DFT results

Calculations on C$_6$F$_8$O$_4$ [P-1] with rVV10 yield a cell volume V of 213.5 Å³ and a number of formula units Z of 1.
With rVV10, we obtain for Au$_7$Sn [Fm-3m] a cell volume V of 621.6 Å³ and a number of atoms in the cell of 32.
With r²SCAN, we obtain for SrHfO$_3$ [P4/mbm] a cell volume V of 136.2 Å³ and a number of formula units Z of 2.
Calculations on Hf$_4$Ti$_3$N$_7$ [C2/m] with PET-OMAD-S (machine-learned potential) yield a cell volume V of 296.1 Å³ and a number of formula units Z of 2.
Calculations on Cs$_3$HgCd$_2$As$_3$ [P-62m] with HSEsol yield a cell volume V of 303.9 Å³ and a number of formula units Z of 1.
Calculations on RbLuSe2 [R-3m] with SevenNet-0+D3(BJ) (machine-learned potential) yield a cell volume V (hexagonal axes) of 346.2 Å³ and a number of formula units Z of 3.
Calculations on ScBi$_3$Se$_6$ [R3m] with LDA yield a cell volume V (hexagonal axes) of 795.3 Å³ and a number of atoms in the cell of 30.
With HSE06, we obtain for SrCaMgPAs [Cmc2$_1$] a cell volume V of 519.6 Å³ and a number of atoms in the cell of 20.
With LDA, we obtain for LiSbO2 [P4/nmm] a cell volume V of 100.4 Å³ and a number of atoms in the cell of 8.
Calculations on SnC [P21/m] with r2SCAN+rVV10 yield a cell volume V (80 atoms) of 1734 Å³.
With PET-OMAD-S (machine-learned potential), we obtain for Li$_2$LaAlO$_4$ [I-42m] a cell volume V of 183.7 Å³ and a number of formula units Z of 2.
Calculations on Ta$_2$Mo [P4/mmm] with HSE06 yield a cell volume V of 102.3 Å³ and a number of formula units Z of 2.
With GGA-PBEsol, we obtain for ZrAu3 [Pmmn] a cell volume V of 142.2 Å³ and a number of formula units Z of 2.
Calculations on WNb$_2$Si$_2$ [P4/mbm] with GGA-PBEsol yield a cell volume V of 150.6 Å³ and a number of atoms in the cell of 10.
Calculations on bridgmanite (MgSiO3) [Pnma] with PET-MAD-S 1.6 (machine-learned potential) yield a cell volume V of 162.5 Å³, a number of formula units Z of 4 and a volume per atom of 8.123 Å³.
Calculations on C6H5FN2 [P-1] with PET-MAD-S 1.6+D3(BJ) (machine-learned potential) yield a cell volume V of 281.0 Å³, a number of formula units Z of 2 and a volume per atom of 10.04 Å³.
With HSE06, we obtain for La$_2$InAsN$_2$ [P6$_3$mc] a cell volume V (Z = 2) of 269.6 Å³.
Calculations on ordered In$_{0.75}$Al$_{0.25}$P [Pmmm] with RPBE yield a cell volume V of 177.7 Å³, a number of atoms in the cell of 8 and a volume per atom of 22.21 Å³.
With PET-OMAD-S (machine-learned potential), we obtain for ReAl$_{12}$ [Im-3] a cell volume V of 418.9 Å³ and a number of atoms in the cell of 26.
With GGA-PBEsol, we obtain for Si$_7$C [P-4m2] a cell volume V of 138.1 Å³, a number of atoms in the cell of 8 and a volume per atom of 17.26 Å³.
Calculations on Ta2GaC MAX phase [P63/mmc] with MACE-MPA-0 (machine-learned potential) yield a cell volume V of 115.6 Å³ and a number of formula units Z of 2.
With r²SCAN, we obtain for NaYbS2 [R-3m] a cell volume V (hexagonal axes) of 259.6 Å³ and a number of formula units Z of 3.
With MACE-MPA-0 (machine-learned potential), we obtain for Sr$_2$LaTaP$_4$ [C2/m] a cell volume V (16 atoms) of 394.5 Å³ and a volume per atom of 24.66 Å³.
With HSE06, we obtain for Cu$_7$Mo$_3$O$_{15}$(ClO$_4$)(OH) [P1] a cell volume V of 433.0 Å³, a number of formula units Z of 1 and a volume per atom of 13.53 Å³.
Calculations on BaCoO$_2$ [P3$_1$21] with r2SCAN+U yield a cell volume V of 202.0 Å³ and a number of formula units Z of 3.
Calculations on LaOsAl$_4$Si$_2$ [P4/mmm] with GGA-PBE yield a cell volume V of 148.6 Å³, a number of formula units Z of 1 and a volume per atom of 18.57 Å³.
Calculations on NbPt2Co [P4/mmm] with LDA yield a cell volume V of 55.65 Å³ and a number of formula units Z of 1.
Calculations on WPtS$_3$Se [P3m1] with r2SCAN+rVV10 yield a cell volume V (Z = 1) of 116.5 Å³.
Calculations on K$_5$AuO$_2$S [P4/mmm] with SevenNet-l3i5 (machine-learned potential) yield a cell volume V of 256.8 Å³ and a number of formula units Z of 1.
With PET-MAD-S 1.6 (machine-learned potential), we obtain for Mg$_2$ZnS$_2$Se [Cm] a cell volume V of 272.4 Å³ and a number of formula units Z of 2.
Calculations on Mg$_3$O$_2$S [Pmm2] with r2SCAN+rVV10 yield a cell volume V (Z = 13) of 1098 Å³.
Calculations on Nb$_3$Mo$_3$AgAl [Pmm2] with TM yield a cell volume V (Z = 1) of 131.0 Å³.